Simulation summary

antiperovskite Mn4N in Pm-3m was studied in MS-B86bl, where its net magnetic moment equals 13.39 μB/formula unit.
Ga2InN3 in Cmc21 was studied in HSE06, where its total spin moment per formula unit equals 0.00 μB.
ThIrI in P-3m1 was studied in r2SCAN+rVV10, where its magnetic moment equals 0.00 μB per formula unit.
TlGaO2 in Ima2 was studied in r2SCAN, where its net magnetisation equals 0.00 μB per formula unit.
Within r2SCAN, Ca2IO4P in Pbcm is found to have a total magnetic moment of 0.00 μB per formula unit.
AuFe in P4/nmm was studied in OFR2, where its total spin moment equals 2.71 μB/formula unit.
O8TaTi2V in Immm was studied in r2SCAN (remark: another spin order may be lower), where its net magnetic moment per f.u. equals 2.00 μ_B.
Co2Ni13 in P-1 was studied in r2SCAN, where its magnetic moment per formula unit equals 13.10 μB.
MnRh in Pm-3m was studied in TM (remark: other calculations of this phase find no net moment), where its net magnetisation equals 4.08 μB per formula unit.
Within PBEsol, Mn3Zn in I4/mmm (remark: another spin order may be lower) is found to have a magnetic moment per formula unit of 2.14 μB.
cubic double perovskite Ba2NbO6Y was studied in r2SCAN, where its net moment equals 0.00 μB/formula unit.
Within r2SCAN, AuMn4PdRh2 in Immm is found to have a total spin moment of 0.00 μB per formula unit.
PtSc2Si in Amm2 was studied in r2SCAN+rVV10, where its magnetic moment per formula unit equals 0.00 μB.
UVMoO6 in Cm was studied in PBEsol (remark: another spin order may be lower), where its net magnetic moment equals 4.99 μB per formula unit.
Within r2SCAN, As32Be16Ge7Sn8Tc in P-4 (remark: the magnetic order is undecided) is found to have a magnetic moment of 1.00 μB per formula unit.
F48Ga7SbTi8 in P-1 was studied in r2SCAN+U (remark: the magnetic order is undecided), where its magnetic moment equals 8.00 μB/formula unit.
Fe3Sn in Pm-3m was studied in r2SCAN, where its net moment equals 7.91 μB/formula unit.
AsLaNNi in P-6m2 was studied in r2SCAN (remark: the magnetic order is undecided), where its net magnetic moment equals 0.79 μB/formula unit.
K2UF6 in P-62m was studied in HISS (remark: other calculations of this phase find no net moment), where its total spin moment per formula unit equals 2.00 μB.
Within r2SCAN, Au3Ge2P4 in C2/c is found to have a magnetic moment per formula unit of 0.00 μB.
Within PBE+D3, tetragonal KO2 in I4/mmm is found to have a total magnetic moment of 1.00 μB per formula unit.
Within r2SCAN, GdO3Ta in Amm2 is found to have a net magnetic moment of 0.00 μB/formula unit.
Co4Mn in R-3m was studied in PBEsol (remark: doubtful), where its net moment per formula unit equals 3.68 μB.
Within r2SCAN+rVV10, LiSb2(PO4)3 in P21/c is found to have a magnetic moment of 0.00 μB/formula unit.
Cr2CuMnN in P4/mmm was studied in r2SCAN (remark: another spin order may be lower), where its total spin moment per formula unit equals 8.86 μB.
Within HSEsol, In3LiP2Te2 in P-4m2 is found to have a net moment of 0.00 μB/formula unit.
Li2ZrS3 in Immm was studied in r2SCAN, where its net magnetic moment equals 0.00 μB/formula unit.
Within r2SCAN+U, Mn2NiO4 in Cm is found to have a total spin moment of 6.00 μB per formula unit.
AsLuO4 in Cmcm was studied in PBE, where its total spin moment equals 0.00 μB/formula unit.
Within PBE+U, calcite-type FeBO3 in R-3c is found to have a net magnetic moment per f.u. of 0.00 μ_B.
Y2MnCoSi2 in P4/nmm was studied in r2SCAN, where its net magnetisation equals 0.00 μB per formula unit.
Ni2AuZn in P4/mmm was studied in LDA (VWN), where its magnetic moment equals 0.00 μB per formula unit.